Calculated properties

yttrium scandium vanadium oxide (YScV$_2$O$_8$) in I$\bar{4}$m2, No. 119
functional: r2SCAN shifted to the HSE06 gap
refractive index extrapolated to infinite wavelength: 2.09
electronic contribution to the dielectric constant: 4.37
real part of the complex refractive index at 589 nm: 2.15
birefringence in the long-wavelength limit: 0.176
birefringence at 589 nm: 0.192
Abbe number: 26

LaPd6In in P4/mmm
functional: r²SCAN
plasma energy ħω_p: 3.07 eV
v$_F$,rms: 4.03 ×10⁵ m/s
product of electrical resistivity ρ and carrier mean free path λ: 26.0 ×10⁻¹⁶ Ω m²
lowest plasma frequency ω$_p$: 3.04 eV
largest principal plasma frequency: 3.08 eV
resistivity × MFP along the best axis: 25.9 ×10⁻¹⁶ Ω m²

Ru2Rh in Cmcm
functional: r²SCAN
bulk modulus K: 320 GPa

Sr2Pd4ZnIn3 in P-4m2
functional: r²SCAN
plasma energy ħω_p: 4.66 eV
v$_F$,rms: 6.37 ×10⁵ m/s
product of electrical resistivity ρ and carrier mean free path λ: 15.2 ×10⁻¹⁶ Ω m²
lowest plasma frequency ω$_p$: 3.27 eV
largest principal plasma frequency: 5.21 eV
resistivity × MFP along the best axis: 12.2 ×10⁻¹⁶ Ω m²

strontium metavanadate (SrV$_2$O$_6$) in Pnma, No. 62
functional: r²SCAN
calculated direct gap E$_g$^dir: 3.11 eV

Cs$_4$CuAgNb$_2$S$_8$ in F222, No. 22
functional: PET-OMat-S (machine-learned potential)
bulk modulus K: 15 GPa

Ag2NiPdO4 in P2/m, at 600 K
functional: r2SCAN+U
a-axis phonon thermal conductivity κ$_{ph}$: 6.7 W m-1 K-1
lattice thermal conductivity along the b axis: 11 W m-1 K-1
lattice part of the thermal conductivity along c: 11 W m-1 K-1

C12H8FeN4S2 in C2/c
functional: r²SCAN
r2SCAN-calculated gap in the absence of spin-orbit effects: 1.28 eV